First-principles data

BAl4As4Sb in I-4m2 was studied in PET-OMAD-S+D3(BJ) (machine-learned potential), where its lowest Γ-point phonon frequency excluding acoustic modes (imaginary reported as negative) equals 52.69 cm⁻¹.

Within r²SCAN+D3, NaBaAsS3 in P-3 is found to have a density ρ of 3.54 g/cm^3 and a signed distance to the hull of all other phases (positive above) of 8 meV atom⁻¹.

Within PBEsol, Mg2BiAsP2 in P1 (remark: doubtful) is found to have a static k value of 22.4.

La5GeSi2 in I4/mcm was studied in r2SCAN, where its fractional change in magnetic moment per fractional change in volume equals 1.40 and its bulk modulus of elasticity equals 51.1 GPa.

Within r2SCAN, La4Fe3Al16 in P4/mmm is found to have a magnetic moment of 0.00 μB per atom.

Within r2SCAN, Sc6PdAl5 in Cmmm is found to have a L* (CIELAB colour) of 79, a CIELAB a* of 0.00, a CIELAB b* (+ yellow, − blue) of 5 and a CIELAB chroma of 5.

Within r2SCAN, SrLaPd2 in Amm2 is found to have a plasma energy of 3.95 eV, a r.m.s. Fermi speed of 5.09 ×10⁵ m/s, a figure of merit ρ_0λ of 16.6 ×10⁻¹⁶ Ω m², a lowest Drude plasma frequency of 3.40 eV, a Drude plasma energy (maximum over directions) of 4.38 eV and a resistivity scaling figure of merit ρλ for the best axis of 13.9 ×10⁻¹⁶ Ω m².

S incorporated on the O sublattice (S_{O}) in antifluorite Li2O was studied in r²SCAN with HSE06 band edges, where its photoluminescence linewidth at 300 K for recombination of a conduction-band electron with the defect in charge state +1 equals 0.65 eV.

GeSn3S5Te3 in P3m1 was studied in r²SCAN+D3(BJ), where its volume equals 25.5 Å³ per atom.

Cu2ZnPbTe4 in I-42m was studied in PET-OMat-S (machine-learned potential) (remark: without LO-TO splitting), where its highest phonon wavenumber at q = 0 (without LO–TO splitting) equals 182 cm⁻¹.

Yb2O2S in P-3m1 was studied in r2SCAN, where its K_0 equals 127 GPa.

LaFeZn11 in C2/m was studied in r2SCAN, where its ⟨q_Bader⟩(La) equals 1.38 e, its ⟨q_Bader⟩(Fe) equals 0.00 e and its ⟨q_Bader⟩(Zn) equals -0.13 e.

Within r²SCAN+rVV10, the (111) surface of inverse perovskite Ba3PbO in Pm-3m (ending in Ba3Pb over O) is found to have an electron work function of 2.75 eV.

AgBiGeTe3 in Imm2 was studied in r²SCAN+rVV10, where its C_abs/V of a small sphere in water (400–700 nm) equals 7.9 μm²/μm³ and its C_abs/V of a small sphere in water (700–1350 nm) equals 1.5 μm²/μm³.

LaScAl4 in Pmma (m/n superlattice, m = 2, n = 2) was studied in r2SCAN, where its formation energy from the elements equals -0.50 eV atom⁻¹.

Sc4Hf2Tc3Al3 in P-3m1 was studied in r2SCAN, where its volume equals 18.1 Å³ per atom.

CaZnO2 in Pnma (at a temperature of 300 K) was studied in r2SCAN, where its frequency below which phonons contribute 50% of κ_L equals 127 cm⁻¹ and its frequency below which phonons contribute 90% of κ_L equals 298 cm⁻¹.

Within r2SCAN, TaWRu in Amm2 is found to have a volume of 15.8 Å³ per atom.

La4Sc in I4/mmm was studied in r2SCAN, where its fractional change in magnetic moment per fractional change in volume equals 1.45 and its bulk modulus of elasticity equals 26.2 GPa.

Within r²SCANh, garnet-type Ca3Ga2Ge3O12 (remark: without LO-TO splitting) is found to have a highest phonon wavenumber at q = 0 (without LO–TO splitting) of 846 cm⁻¹.

Within r²SCAN with HSE06 band edges, Sb on Ge's site in Rb3AuGe4 in Pmmn (site 4f at 0.55 0.25 0.56, in the growth that favours it most) (remark: further charges may be stable) is found to have a formation energy at the VBM for charge state +1 of -0.15 eV.

Within r²SCAN+rVV10, RbLaTe4 in P4/nbm is found to have an ab-plane effective electron mass of 0.37 m₀ and an effective mass of electrons along the crystallographic c axis of 5.9 m₀.

Within r²SCAN+rVV10, HfS3 on phosphorene is found to have a binding energy per unit area of 17.4 meV/Å², an interlayer distance d of 3.46 Å and an interface dipole of -0.0939 eV.

Within r2SCAN, Ti3Co2BeO in Fd-3m is found to have a volume of 11.3 Å³ per atom.